compound	space group	system	method	remark	result	experiment
MnFe2F8	I-42m, tetragonal	-	r²SCAN+U	-	formation energy relative to the convex hull 31 meV/atom; density 4.23 g/cc	-
BaLa4Si3	I4/mcm, tetragonal	-	r²SCAN	-	E_form -0.59 eV per atom	-
Nb2VC2	C2/m, monoclinic	(010)-oriented surface	r²SCAN	-	electron work function 4.14 eV	-
Mn6Fe2Co	Amm2, orthorhombic	-	r²SCAN	-	E_form -0.01 eV per atom	-
Mn2CrGa	P4/mmm, tetragonal	-	r²SCAN	-	wavelength at the reflectance minimum 400 nm; reflectance R(λ_dip) 46 %	-
P-3m1 Sb2Te(0001) on Pmmn Cu3Al(001)	-	-	r²SCAN+rVV10	-	work of separation 1.07 J/m^2; shortest interatomic distance across the interface 2.59 Å; ΔΦ (Sb2Te relative to Cu3Al) -0.50 eV	-
Y4Al3	P6/mmm	-	r²SCAN	-	bulk modulus B 62 GPa	-
MgMn2AuN	P4/mmm	-	r²SCAN	-	ρ × λ (worst axis) 13.0 ×10⁻¹⁶ Ω m²	-
Ti3TaN4	Pm-3m, cubic	(110)-oriented surface, terminated by a half-occupied layer of Ti2N2 over TiTaN2	r²SCAN	-	surface energy σ 2.22 J/m^2	-
GaAl2Te3	C2/m, monoclinic	-	r²SCAN+rVV10	-	average Ga Bader charge 0.03 e; average Te Bader charge -1.08 e	-
Sr5Ga2Sb	I4/mcm, tetragonal	-	r²SCAN	-	slope of ln(magnetic moment) vs. ln(volume) 0.01; bulk modulus B 28.6 GPa	-
Mg4Te3Se	R3m, rhombohedral	CB electrons	r²SCAN with spin–orbit coupling	-	maximum PF/τ at 600 K 11 ×10¹⁰ W/(m K² s); maximum PF/τ at 900 K 24 ×10¹⁰ W/(m K² s)	-
BaGaON	Pca21, orthorhombic	-	r²SCAN	-	Fröhlich coupling constant α for holes 3.29; h⁺ polaron binding energy 149 meV; average longitudinal optical (LO) phonon energy 42 meV	-
CsMnCl3	Pm-3m, cubic	+3% (001) biaxial strain	PBE0	-	theoretical VBM–CBM gap 6.03 eV	-
MgGeO3 ilmenite	-	temperature: 300	HSE06	-	largest principal value of the lattice thermal conductivity tensor at 300 K (HSE06, phonon BTE) 17.56 W/(m·K); mean lattice contribution to the thermal conductivity at 300 K with all elements monoisotopic (Boltzmann equation, HSE06) 16.68 W/(m·K); four-phonon scattering fraction for heat-carrying phonons at 300 K (BTE, HSE06) 3.2 %; κ-weighted median phonon MFP (HSE06, BTE, 300 K) 61.9 nm; κL along a at 300 K (HSE06, BTE) 17.56 W/(m·K); phononic thermal conductivity κph parallel to the crystallographic b axis at 300 K from the BTE at the HSE06 level 17.56 W/(m·K)	-
WSeS	P-3m1, trigonal	CB electrons	r²SCAN with spin–orbit coupling	The undoped crystal's own electrons and holes change the coefficient by 10 μV/K or more up to 10¹⁸ per cm³ at 900 K, and the second set's often at heavier doping and lower temperature too. Those values hang on the gap, and on giving electrons and holes the same relaxation time. r2SCAN usually makes a gap too narrow. HSE06 gives these bands a gap of 1.33 eV	maximum PF/τ at 300 K 18 ×10¹⁰ W/(m K² s); maximum PF/τ at 600 K 53 ×10¹⁰ W/(m K² s); maximum PF/τ at 900 K 85 ×10¹⁰ W/(m K² s)	-
Au14GaSb	Amm2	-	r²SCAN	-	Fermi-level density of states g(EF) in the presence of SOC 0.30 per eV per atom	-
Pb4CdS5	I4/m, tetragonal	(001)-oriented surface, d_slab = 8.8 Å	TM	-	theoretical VBM–CBM gap 1.31 eV	-
BaAlNbO5	C2/c, monoclinic	Si_Al defect	HSE06	further charges may be stable	E(1+/0) - E_VBM 3.98 eV; E_CBM - E(1+/0) 0.50 eV	-
Ge2V2O7	C2/c, monoclinic	-	r²SCAN+U	-	O 2p electron count per atom (filled states) 5.0; barycentre of the filled part of the O 2p band referenced to the valence band edge Ev -4.47 eV	-
La2RhAu3Sn4	P-4m2, tetragonal	119Sn Mössbauer resonance	r²SCAN	-	⟨δ⟩ relative to CaSnO3 or SnO2 1.85 mm/s	-
Y5Sc5Si6	Amm2, orthorhombic	-	r²SCAN	-	partial DOS of Y 4d states at EF per eV and Y atom 0.66; partial DOS of Sc 3d states at EF per eV and Sc atom 0.95; partial DOS of Si 3p states at EF per eV and Si atom 0.084	-
Ba2YGaTe5	Cmc21, orthorhombic	-	r²SCAN+rVV10	-	CBM effective mass 0.26 m₀	-
MgSO4	F-43m, cubic	-	HSE06	-	optical absorption threshold at 10 per micron 9.907 eV; 589 nm reflectivity 2.232 %; 589 nm refractive index 1.351; 589 nm extinction coefficient 0.000; 193 nm refractive index 1.424; 193 nm extinction coefficient 0.000	MgSO4 (phase not stated): refractive index 1.58 (powder, filler pigment)